r²SCAN predicts that LiRaCuF$_{6}$ in P312, trigonal has a V$_{zz}$(Li) of 0.015 ×10²¹ V/m², an EFG asymmetry parameter η at the Li site of 0.00, a Li quadrupolar coupling constant C$_{Q}$ (absolute value) of 0.015 MHz, a Li NQR frequency ν$_{NQR}$ (highest line) of 0.007 MHz, a V$_{zz}$(Ra) of -26.8 ×10²¹ V/m² and an EFG asymmetry parameter η at the Ra site of 0.00. r²SCAN gives MnRhAs$_{2}$ in P$\bar{3}$m1, trigonal a V$_{zz}$(Mn) of -3.95 ×10²¹ V/m², an EFG asymmetry parameter η at the Mn site of 0.01, a Mn quadrupolar coupling constant C$_{Q}$ (absolute value) of 31.6 MHz, a Mn NQR frequency ν$_{NQR}$ (highest line) of 9.47 MHz, a V$_{zz}$(Rh) of 2.16 ×10²¹ V/m² and an EFG asymmetry parameter η at the Rh site of 0.01. r2SCAN+rVV10 gives Ba3InAs3 in Cmce a V$_{zz}$(In) of -4.13 ×10²¹ V/m², an EFG asymmetry parameter η at the In site of 0.93, an In quadrupolar coupling constant C$_{Q}$ (absolute value) of 77.0 MHz and an In NQR frequency ν$_{NQR}$ (highest line) of 11.9 MHz. r2SCAN+U gives VPO$_{4}$ (vanadium(III) phosphate) in P6$_{3}$mc, hexagonal a V$_{zz}$(V) of -0.025 ×10²¹ V/m², an EFG asymmetry parameter η at the V site of 0.84, a V quadrupolar coupling constant C$_{Q}$ (absolute value) of 0.031 MHz, a V NQR frequency ν$_{NQR}$ (highest line) of 0.006 MHz, a V$_{zz}$(P) of 0.009 ×10²¹ V/m² and an EFG asymmetry parameter η at the P site of 0.21. r²SCAN predicts that Cu$_{6}$Au$_{2}$Zn in C2/m, monoclinic has a V$_{zz}$(Zn) of -6.68 ×10²¹ V/m², an EFG asymmetry parameter η at the Zn site of 0.77, a Zn quadrupolar coupling constant C$_{Q}$ (absolute value) of 19.7 MHz and a Zn NQR frequency ν$_{NQR}$ (highest line) of 5.42 MHz. r²SCAN predicts that BaMoCoP2 in I-4m2 has a V$_{zz}$(P) of 3.55 ×10²¹ V/m² and an EFG asymmetry parameter η at the P site of 0.46. r²SCAN gives Zr$_{2}$Zn$_{3}$Al$_{3}$ in Pmmm, orthorhombic a V$_{zz}$(Zr) of -0.83 ×10²¹ V/m², an EFG asymmetry parameter η at the Zr site of 0.90, a Zr quadrupolar coupling constant C$_{Q}$ (absolute value) of 3.53 MHz and a Zr NQR frequency ν$_{NQR}$ (highest line) of 0.949 MHz. r²SCAN predicts that Mg2Ti3O8 in P63mc has a V$_{zz}$(Ti) of 4.46 ×10²¹ V/m², an EFG asymmetry parameter η at the Ti site of 0.20, a Ti quadrupolar coupling constant C$_{Q}$ (absolute value) of 26.6 MHz and a Ti NQR frequency ν$_{NQR}$ (highest line) of 5.68 MHz. r2SCAN+rVV10 gives CeSbTe in Pnma, orthorhombic a V$_{zz}$(Sb) of -42.9 ×10²¹ V/m², an EFG asymmetry parameter η at the Sb site of 0.01, a Sb quadrupolar coupling constant C$_{Q}$ (absolute value) of 563 MHz, a Sb NQR frequency ν$_{NQR}$ (highest line) of 169 MHz, a V$_{zz}$(Te) of -3.54 ×10²¹ V/m² and an EFG asymmetry parameter η at the Te site of 0.15. r2SCAN+rVV10 gives KBaHI$_{2}$ in P4/nmm, tetragonal a V$_{zz}$(K) of 0.22 ×10²¹ V/m², an EFG asymmetry parameter η at the K site of 0.00, a K quadrupolar coupling constant C$_{Q}$ (absolute value) of 0.318 MHz, a K NQR frequency ν$_{NQR}$ (highest line) of 0.159 MHz, a V$_{zz}$(Ba) of 6.16 ×10²¹ V/m² and an EFG asymmetry parameter η at the Ba site of 0.00. r2SCAN+U+rVV10 gives Ag2PbMnBr8 in P2/m a V$_{zz}$(Ag) of -3.77 ×10²¹ V/m², an EFG asymmetry parameter η at the Ag site of 0.47, a V$_{zz}$(Pb) of 13.4 ×10²¹ V/m², an EFG asymmetry parameter η at the Pb site of 0.57, a V$_{zz}$(Mn) of 1.63 ×10²¹ V/m² and an EFG asymmetry parameter η at the Mn site of 0.64. r²SCAN gives Ca2NiCu in P21/m a V$_{zz}$(Ni) of 1.76 ×10²¹ V/m², an EFG asymmetry parameter η at the Ni site of 0.32, a Ni quadrupolar coupling constant C$_{Q}$ (absolute value) of 6.88 MHz, a Ni NQR frequency ν$_{NQR}$ (highest line) of 3.50 MHz, a V$_{zz}$(Cu) of -2.81 ×10²¹ V/m² and an EFG asymmetry parameter η at the Cu site of 0.87. r2SCAN+rVV10 predicts that Cs$_{2}$CuRuCl$_{6}$ in P$\bar{3}$m1, trigonal has a V$_{zz}$(Cl) of 13.5 ×10²¹ V/m², an EFG asymmetry parameter η at the Cl site of 0.63, a Cl quadrupolar coupling constant C$_{Q}$ (absolute value) of 26.6 MHz and a Cl NQR frequency ν$_{NQR}$ (highest line) of 14.1 MHz. r²SCAN gives NaAgInF$_{6}$ in P4$_{2}$nm, tetragonal a V$_{zz}$(In) of 6.71 ×10²¹ V/m², an EFG asymmetry parameter η at the In site of 0.74, an In quadrupolar coupling constant C$_{Q}$ (absolute value) of 125 MHz and an In NQR frequency ν$_{NQR}$ (highest line) of 19.9 MHz. r²SCAN gives YCu$_{2}$O$_{4}$ in C2/c, monoclinic a V$_{zz}$(Y) of 1.56 ×10²¹ V/m² and an EFG asymmetry parameter η at the Y site of 0.13. r²SCAN predicts that Mg$_{2}$RuIn in Immm, orthorhombic has a V$_{zz}$(Mg) of 1.03 ×10²¹ V/m², an EFG asymmetry parameter η at the Mg site of 0.43, a Mg quadrupolar coupling constant C$_{Q}$ (absolute value) of 4.96 MHz, a Mg NQR frequency ν$_{NQR}$ (highest line) of 1.44 MHz, a V$_{zz}$(Ru) of -3.41 ×10²¹ V/m² and an EFG asymmetry parameter η at the Ru site of 0.55.